Computed values

## FeNi2Ge (No. 225)
rSCAN results
remark: other calculations of this phase find no net moment
total spin moment: 3.50 μB/formula unit

## SrV2O6 (No. 62)
r2SCAN+U results
net magnetic moment: 0.00 μB/formula unit

## CeAu6Si2 (No. 123)
DFT-PBEsol results
remark: another spin order may be lower
total magnetic moment: 0.70 μB/formula unit

## Mn2NiPt9 (P-3m1)
AM05 results
remark: another spin order may be lower
magnetic moment: 9.44 μB per formula unit

## La2Pd2GeAs (P-6m2)
DFT-r2SCAN results
total magnetic moment: 0.00 μB/formula unit

## YMn3O5 (No. 11)
DFT-r2SCAN results
total magnetic moment per formula unit: 0.00 μB

## W2NCl8 (No. 2)
r2SCAN+rVV10 results
remark: the magnetic order is undecided
total spin moment: 1.00 μB/formula unit

## Si15C17 (P-42m)
DFT-r2SCAN results
total spin moment per formula unit: 0.00 μB

## CaMn4O8 (No. 14)
DFT-r2SCAN results
total spin moment per formula unit: 0.00 μB

## Sr2InGaO5 (P21/c)
DFT-r2SCAN results
net magnetic moment per f.u.: 0.00 μ_B

## CsFeZrF7 (No. 63)
PBE+U results
net magnetic moment per f.u.: 4.0 μ_B

## ZnAl2GeAs4 (No. 111)
DFT-r2SCAN results
total magnetic moment: 0.00 μB/formula unit

## K9ZrTi8Te18 (No. 5)
DFT-r2SCAN results
magnetic moment per formula unit: 9.0 μB

## CoSn2 (No. 140)
DFT-r2SCAN results
total magnetic moment: 0.00 μB per formula unit

## Pb2TiRuO6 (P4/mmm)
DFT-r2SCAN results
remark: another spin order may be lower
net magnetic moment per f.u.: 2.01 μ_B

## Ca2DyPt7P3 (No. 119)
DFT-r2SCAN results
remark: 4f moments left out
net moment: 0.00 μB/formula unit

## Y5W4Mo2O26 (P1)
r2SCAN+U results
magnetic moment per formula unit: 0.00 μB

## Ni7Ge (No. 225)
DFT-PBEsol results
net magnetic moment per f.u.: 2.52 μ_B

## MnBO3 (No. 167)
DFT (LDA) results
remark: another spin order may be lower
total magnetic moment: 3.92 μB per formula unit

## Sr2YSnN3 (No. 11)
DFT-r2SCAN results
total spin moment: 0.00 μB per formula unit

## MnCoGa (I4mm)
DFT-r2SCAN results
total magnetic moment: 5.00 μB/formula unit

## CoCu (C2/m)
DFT-r2SCAN results
remark: another spin order may be lower
net moment per formula unit: 1.84 μB

## Zr6FeGa5 (Immm)
DFT-r2SCAN results
remark: another spin order may be lower
total spin moment: 1.99 μB/formula unit

## DyLu3Hg4 (No. 229)
DFT-r2SCAN results
remark: 4f moments left out
magnetic moment per formula unit: 0.00 μB

## Rb2MnF6 (No. 225)
DFT (LDA) results
net magnetic moment: 3.00 μB per formula unit

## BaFeCO2 (P4/mmm)
LAK results
remark: another spin order may be lower
total spin moment: 1.88 μB/formula unit

## Y4ZnGa3 (No. 25)
DFT-r2SCAN results
magnetic moment: 0.86 μB per formula unit

## Co6NiGe4 (No. 156)
DFT-r2SCAN results
remark: another spin order may be lower
magnetic moment: 7.00 μB per formula unit

## Y2CoAg (No. 123)
DFT-r2SCAN results
remark: another spin order may be lower
magnetic moment: 0.66 μB per formula unit

## Mg2AlB2 (Cmmm)
DFT-r2SCAN results
total magnetic moment per formula unit: 0.00 μB

## IrSBr5 (P-1)
DFT (LDA) results
total magnetic moment: 0.00 μB/formula unit

## Y2Zr2O7 (No. 227)
DFT-HSE06 results
magnetic moment per formula unit: 0.00 μB